{"compound": "RuV₂TiO₆", "space_group": "R3", "method": "PBEsol", "volume of the conventional unit cell (hexagonal axes) [Å³]": 297.0, "number of atoms in the cell": 30}
{"compound": "C12H14O2S", "space_group": "P-1", "method": "r²SCAN+rVV10", "cell volume [Å³]": 514.5, "number of formula units Z": 2, "volume per atom [Å³]": 8.870}
{"compound": "magnesium monoxide", "space_group": "Pm-3n", "method": "r²SCAN", "unit cell volume [Å³]": 172.5, "number of atoms in the cell": 12, "volume per atom [Å³]": 14.38}
{"compound": "ordered Ta₀.₅Nb₁.₅VC₃", "space_group": "C2/m", "method": "PET-MAD-S 1.6 (machine-learned potential)", "unit-cell volume (24 atoms) [Å³]": 253.2, "volume per atom [Å³]": 10.55}
{"compound": "Cs4Cl3Br", "space_group": "I4/mmm", "method": "PBEsol", "cell volume V [Å³]": 677.8, "number of formula units Z": 2}
{"compound": "AlZn₂Sc₂", "space_group": "P4/mbm", "method": "r²SCAN", "unit-cell volume [Å³]": 184.3, "number of atoms in the cell": 10}
{"compound": "Ag4Cu2F9", "space_group": "C2/c", "method": "r²SCAN+U", "cell volume (60 atoms) [Å³]": 847.2}
{"compound": "Ru₇Co", "space_group": "P-6m2", "method": "r²SCAN", "volume of the conventional unit cell [Å³]": 105.4, "number of formula units Z": 1}
{"compound": "LaBi2Cu2O4Se2", "space_group": "I4/mmm", "method": "r²SCAN+rVV10", "cell volume (22 atoms) [Å³]": 382.6}
{"compound": "Hg4SSe2Te", "space_group": "I-42m", "method": "HSE12s", "unit-cell volume [Å³]": 476.3, "number of atoms in the cell": 16}
{"compound": "Ta₂Mg₃N₄", "space_group": "Cm", "method": "r²SCAN", "conventional cell volume [Å³]": 1242, "number of formula units Z": 12, "volume per atom [Å³]": 11.50}
{"compound": "RhLaBN", "space_group": "P4/nmm", "method": "r²SCAN", "unit cell volume (8 atoms) [Å³]": 112.4}
{"compound": "hafnium indium carbide MAX phase", "method": "r²SCAN", "conventional cell volume [Å³]": 140.6, "number of formula units Z": 2}
{"compound": "Mo₃Ta₃C", "space_group": "P4/nmm", "method": "r²SCAN", "volume of the conventional unit cell (Z = 2) [Å³]": 213.2}
{"compound": "NiNb₂Te₄", "space_group": "P-3m1", "method": "r²SCAN+rVV10", "conventional cell volume (Z = 1) [Å³]": 162.5, "volume per atom [Å³]": 23.21}
{"compound": "Cs2RbSnSb2", "space_group": "Ibam", "method": "r²SCAN+rVV10", "cell volume V (24 atoms) [Å³]": 1072}
{"compound": "FeSrO₆I", "space_group": "P312", "method": "PET-OMat-S (machine-learned potential)", "remark": "not the ground state", "unit-cell volume (9 atoms) [Å³]": 129.3}
{"compound": "Mn₂Sr₅Na₄Te₉", "space_group": "I4/mmm", "method": "r²SCAN", "volume of the unit cell (40 atoms) [Å³]": 1339, "volume per atom [Å³]": 33.48}
{"compound": "SiGe₇", "space_group": "Pmm2", "method": "PBE", "volume of the unit cell [Å³]": 187.7, "number of formula units Z": 1}
{"compound": "Ga₄InP₅", "space_group": "Imm2", "method": "r²SCAN", "volume of the conventional unit cell [Å³]": 425.2, "number of formula units Z": 2}
{"compound": "Na3As-type Rb3As", "space_group": "P63/mmc", "method": "PET-OMat-S (machine-learned potential)", "unit cell volume (8 atoms) [Å³]": 361.0}
{"compound": "ordered Zr₂Ni₂Al₀.₅Ga₀.₅Sb", "space_group": "I-4", "method": "PBEsol", "conventional cell volume [Å³]": 425.6, "number of atoms in the cell": 24}
{"compound": "Fe₂MnTa₃", "space_group": "P4/mmm", "method": "r²SCAN", "cell volume V [Å³]": 86.38, "number of formula units Z": 1}
{"compound": "In₂RhMg", "space_group": "Cmcm", "method": "r²SCAN", "unit cell volume [Å³]": 320.4, "number of atoms in the cell": 16, "volume per atom [Å³]": 20.02}
{"compound": "AlTi₄C₂As", "space_group": "P-6m2", "method": "r²SCAN", "unit cell volume (8 atoms) [Å³]": 108.7}
{"compound": "MnCo₇Fe₂", "space_group": "P3m1", "method": "PBE", "remark": "doubtful", "volume of the unit cell [Å³]": 109.4, "number of atoms in the cell": 10, "volume per atom [Å³]": 10.94}
{"compound": "Ga₂NiMn", "space_group": "P4/mmm", "method": "r²SCAN", "cell volume [Å³]": 51.64, "number of atoms in the cell": 4}
{"compound": "CsCl-type ScMg", "method": "PET-OMat-S (machine-learned potential)", "cell volume V [Å³]": 46.53, "number of formula units Z": 1, "volume per atom [Å³]": 23.27}
{"compound": "SnZn₂S₄", "space_group": "I-4", "method": "HSE06", "volume of the unit cell [Å³]": 318.2, "number of formula units Z": 2}
{"compound": "ordered Ba₀.₅Sr₀.₅HfO₃", "space_group": "P4/mmm", "method": "PBEsol", "unit cell volume [Å³]": 142.0, "number of atoms in the cell": 10, "volume per atom [Å³]": 14.20}
{"compound": "RbTlS", "space_group": "R3m", "method": "HSE12s+SOC", "conventional cell volume (hexagonal axes) [Å³]": 308.8, "number of atoms in the cell": 9}
{"compound": "CuTeF₆", "space_group": "Fm-3m", "method": "PBEsol", "unit cell volume (Z = 4) [Å³]": 536.8}